{"formula": "rock-salt NaI", "xc": "DFT (r2SCAN)", "volume of the conventional unit cell [Å³]": 270.5, "number of formula units Z": 4}
{"formula": "Ag4MoO4", "sg": "#82", "xc": "DFT (r2SCAN)", "unit-cell volume (18 atoms) [Å³]": 288.4, "volume per atom [Å³]": 16.02}
{"formula": "RuIn2Sn2", "sg": "#12", "xc": "r²SCAN+rVV10", "cell volume [Å³]": 455.2, "number of formula units Z": 4}
{"formula": "MgCdZn5Se7", "sg": "#160", "xc": "PET-OMat-S (machine-learned potential)", "cell volume (hexagonal axes) [Å³]": 1047, "number of formula units Z": 3}
{"formula": "V2W", "sg": "#139", "xc": "DFT (PBEsol)", "conventional cell volume [Å³]": 82.76, "number of atoms in the cell": 6}
{"formula": "MgZn5TeSSe4", "sg": "#8", "xc": "DFT (PBEsol)", "volume of the conventional unit cell (24 atoms) [Å³]": 559.4}
{"formula": "ScGaAl", "sg": "#187", "xc": "DFT (LDA)", "volume of the conventional unit cell [Å³]": 50.81, "number of formula units Z": 1, "volume per atom [Å³]": 16.94}
{"formula": "LiAc(SO4)2", "sg": "#164", "xc": "DFT (r2SCAN)", "unit-cell volume [Å³]": 160.9, "number of formula units Z": 1, "volume per atom [Å³]": 13.41}
{"formula": "CaIrSn", "sg": "#129", "xc": "DFT (r2SCAN)", "volume of the conventional unit cell (Z = 2) [Å³]": 138.7}
{"formula": "K4BeAs2", "sg": "#166", "xc": "DFT (LDA)", "cell volume (hexagonal axes) [Å³]": 660.8, "number of atoms in the cell": 21}
{"formula": "CrNi2Pd", "sg": "P4/mmm", "xc": "DFT (PBEsol)", "unit cell volume (Z = 1) [Å³]": 47.51, "volume per atom [Å³]": 11.88}
{"formula": "zinc-blende ZnS", "sg": "#216", "xc": "AM05", "unit cell volume (8 atoms) [Å³]": 154.3}
{"formula": "ZrSnS4", "sg": "#10", "xc": "PET-OMat-S+D3(BJ) (machine-learned potential)", "volume of the unit cell [Å³]": 133.9, "number of atoms in the cell": 6}
{"formula": "Rb2Te5", "sg": "#12", "xc": "PET-OMAD-S (machine-learned potential)", "cell volume (Z = 2) [Å³]": 524.0, "volume per atom [Å³]": 37.43}
{"formula": "LiSr2NS", "sg": "P4/mmm", "xc": "r²SCAN-L", "unit-cell volume (5 atoms) [Å³]": 102.8}
{"formula": "HfCSi4N8", "sg": "Pm", "xc": "PET-OMAD-S (machine-learned potential)", "volume of the conventional unit cell (14 atoms) [Å³]": 150.5, "volume per atom [Å³]": 10.75}
{"formula": "TaSi", "sg": "#109", "xc": "SCAN", "unit-cell volume (8 atoms) [Å³]": 133.5}
{"formula": "Ba2SrHf3O9", "sg": "#123", "xc": "MACE-MPA-0 (machine-learned potential)", "unit-cell volume [Å³]": 219.6, "number of atoms in the cell": 15}
{"formula": "Pa4N6Te", "sg": "#139", "xc": "DFT (r2SCAN)", "unit cell volume [Å³]": 359.5, "number of formula units Z": 2, "volume per atom [Å³]": 16.34}
{"formula": "tetragonal BaTiO3", "xc": "SevenNet-0 (machine-learned potential)", "volume of the unit cell (Z = 1) [Å³]": 67.90}
{"formula": "B4C", "sg": "#8", "xc": "vdW-DF-cx", "cell volume V [Å³]": 218.1, "number of formula units Z": 6}
{"formula": "NaAu3HfSe4", "sg": "#215", "xc": "r²SCAN+rVV10", "unit cell volume [Å³]": 235.9, "number of atoms in the cell": 9, "volume per atom [Å³]": 26.21}
{"formula": "HfZr2TiO8", "sg": "#111", "xc": "DFT (PBEsol)", "unit cell volume [Å³]": 128.1, "number of formula units Z": 1, "volume per atom [Å³]": 10.68}
{"formula": "PbMgBiH", "sg": "#129", "xc": "hybrid DFT (HSE06)", "volume of the conventional unit cell [Å³]": 184.4, "number of formula units Z": 2}